Na2NiFeF7 in Imma by hybrid DFT (HSE06) => calculated minimum direct band gap 3.78 eV
RbKIn2Br4 in P2/m, No. 10 by hybrid DFT (HSE06) => calculated minimum direct band gap 3.33 eV, calculated SOC-corrected band gap 3.25 eV
AuAl5Te8 in P-42m, No. 111 by hybrid DFT (HSE06) => calculated minimum direct band gap 1.60 eV, calculated SOC-corrected band gap 1.48 eV, calculated min. direct gap (incl. SOC) 1.55 eV
NdHoH2Cl4 in P-6m2, No. 187 by hybrid DFT (HSE06) (remark: 4f levels left out) => calculated minimum direct band gap 5.10 eV
VSeCl in C2/m by hybrid DFT (HSE06) => calculated minimum direct band gap 1.68 eV
C17H19N in P-1, No. 2 by r²SCAN+rVV10 => calculated minimum direct band gap 3.90 eV
alpha-CuN3 by HSE06+D3 => calculated minimum direct band gap 2.70 eV [experimental value: band gap = 4.17 eV]
Ba2TbNbO6 in I4/m, No. 87 by hybrid DFT (HSE06) (remark: 4f levels left out) => calculated minimum direct band gap 4.60 eV
NbHPo2 in R3m, No. 160 by hybrid DFT (HSE06) => calculated minimum direct band gap 1.65 eV, calculated SOC-corrected band gap 0.87 eV, calculated min. direct gap (incl. SOC) 1.18 eV
La2Cl5 in P2_1/m, No. 11 by hybrid DFT (HSE06) => calculated minimum direct band gap 1.35 eV
Cs2TcOF5 in I4mm, No. 107 by DFT (r2SCAN) => calculated minimum direct band gap 0.54 eV
Tl8BaCaTe6 in I4/m, No. 87 by hybrid DFT (HSE06) => calculated minimum direct band gap 1.09 eV